First-principles data

[r²SCAN] orthorhombic B3 Ni1 Ta2 (Fmmm, No. 69): real part of the dielectric constant at a wavelength of 633 nm = 7.0, optical dielectric constant (imaginary part, 633 nm) = 18
[r²SCAN] Mg2Pd5Au (Pbam): real part of the dielectric constant at a wavelength of 633 nm = -4.2, optical dielectric constant (imaginary part, 633 nm) = 18
[r²SCAN] Ti2RuPt (Cmcm): real part of the dielectric constant at a wavelength of 633 nm = 5.1, optical dielectric constant (imaginary part, 633 nm) = 24
[r²SCAN] Ba2Ca2Ni3C5 (C2/m): real part of the dielectric constant at a wavelength of 633 nm = 3.7, optical dielectric constant (imaginary part, 633 nm) = 8.8
[r²SCAN] rhombohedral N1 Sb1 Zr6 (R-3, No. 148): real part of the dielectric constant at a wavelength of 633 nm = 3.1, optical dielectric constant (imaginary part, 633 nm) = 20
[r²SCAN] tetragonal Ca1 Fe1 Mn1 P2 (I-4m2, No. 119): real part of the dielectric constant at a wavelength of 633 nm = 7.7, optical dielectric constant (imaginary part, 633 nm) = 18
[r²SCAN] tetragonal In1 Sc2 Y1 (I-4m2, No. 119): real part of the dielectric constant at a wavelength of 633 nm = -3.5, optical dielectric constant (imaginary part, 633 nm) = 19
[r²SCAN] tetragonal Ag4 La1 Sc3 (P4/mmm, No. 123): real part of the dielectric constant at a wavelength of 633 nm = -4.2, optical dielectric constant (imaginary part, 633 nm) = 9.1
[r²SCAN] Hf5Nb (P-62m): real part of the dielectric constant at a wavelength of 633 nm = 3.5, optical dielectric constant (imaginary part, 633 nm) = 29
[r²SCAN] orthorhombic Fe1 Ge3 Mn2 (Cmmm, No. 65): real part of the dielectric constant at a wavelength of 633 nm = 5.4, optical dielectric constant (imaginary part, 633 nm) = 24
[r²SCAN] Ti4RhC2S (P-6m2): real part of the dielectric constant at a wavelength of 633 nm = 5.1, optical dielectric constant (imaginary part, 633 nm) = 18
[r²SCAN+rVV10] trigonal Ca1 La2 N1 (P-3m1, No. 164): real part of the dielectric constant at a wavelength of 633 nm = -5.3, optical dielectric constant (imaginary part, 633 nm) = 7.0
[r²SCAN] monoclinic C6 Ti5 Zr1 (C2/m, No. 12): real part of the dielectric constant at a wavelength of 633 nm = 6.1, optical dielectric constant (imaginary part, 633 nm) = 17
[r²SCAN] orthorhombic Cu1 Zn1 Zr1 (Immm, No. 71): real part of the dielectric constant at a wavelength of 633 nm = -9.7, optical dielectric constant (imaginary part, 633 nm) = 34
[r²SCAN] BaCaGe3 (Cmcm): real part of the dielectric constant at a wavelength of 633 nm = 7.1, optical dielectric constant (imaginary part, 633 nm) = 13
[r²SCAN] hexagonal B1 Cu2 Ir3 Mg3 (P-62m, No. 189): real part of the dielectric constant at a wavelength of 633 nm = 1.2, optical dielectric constant (imaginary part, 633 nm) = 16
[r²SCAN] hexagonal Co1 Sc3 Sn1 (P63/mmc, No. 194): real part of the dielectric constant at a wavelength of 633 nm = 6.3, optical dielectric constant (imaginary part, 633 nm) = 23
[r²SCAN] tetragonal Ga1 Mg3 Pt4 (I4/mmm, No. 139): real part of the dielectric constant at a wavelength of 633 nm = -5.2, optical dielectric constant (imaginary part, 633 nm) = 16
[r²SCAN] orthorhombic Be5 Li1 Pd6 (Immm, No. 71): real part of the dielectric constant at a wavelength of 633 nm = -6.1, optical dielectric constant (imaginary part, 633 nm) = 15
[r²SCAN] monoclinic Bi1 Ca2 Pt2 (C2/c, No. 15): real part of the dielectric constant at a wavelength of 633 nm = 4.9, optical dielectric constant (imaginary part, 633 nm) = 16
[r²SCAN] cubic Mg1 Ni1 Ru1 Si1 (F-43m, No. 216): real part of the dielectric constant at a wavelength of 633 nm = 0.88, optical dielectric constant (imaginary part, 633 nm) = 15
[r²SCAN] hexagonal As2 Ru1 Sc6 (P-62m, No. 189): real part of the dielectric constant at a wavelength of 633 nm = -0.08, optical dielectric constant (imaginary part, 633 nm) = 11
[r²SCAN] tetragonal Fe1 N1 Pt1 V2 (P4/mmm, No. 123): real part of the dielectric constant at a wavelength of 633 nm = -3.9, optical dielectric constant (imaginary part, 633 nm) = 25
[r²SCAN] YPt3Ga4 (P4/mmm): real part of the dielectric constant at a wavelength of 633 nm = -12, optical dielectric constant (imaginary part, 633 nm) = 10